Calculated properties

We ran hybrid DFT (HSE06) on Mg2STe (P1) and found that its unit cell volume (16 atoms) is 442.4 Å³ and its volume per atom is 27.65 Å³.
When caesium nitrite (Cm) is calculated with hybrid DFT (HSE06), the unit cell volume (Z = 2) is 202.8 Å³.
When MgZn$_{4}$S$_{4}$Se (R3m) is calculated with PET-MAD-S 1.6 (machine-learned potential), the unit cell volume (hexagonal axes) is 624.0 Å³, the number of atoms in the cell is 30 and the volume per atom is 20.80 Å³.
When Sn$_{3}$PtS$_{8}$ (R$\bar{3}$m) is calculated with PET-MAD-S 1.6 (machine-learned potential), the unit cell volume (hexagonal axes) is 827.6 Å³ and the number of formula units Z is 3.
When La[B(OH)$_{4}$](SO$_{4}$)·H$_{2}$O (P$\bar{1}$) is calculated with r2SCAN+rVV10, the unit cell volume is 353.5 Å³, the number of formula units Z is 2 and the volume per atom is 9.820 Å³.
When LaPaTe$_{4}$ (R$\bar{3}$m) is calculated with r2SCANh, the unit cell volume (hexagonal axes) is 629.5 Å³ and the number of formula units Z is 3.
When TaPt2Ni (I-4m2) is calculated with r2SCAN-L, the unit cell volume (8 atoms) is 118.4 Å³.
When La2Co4GaAl (P-3m1) is calculated with DFT (r2SCAN), the unit cell volume is 157.2 Å³ and the number of formula units Z is 1.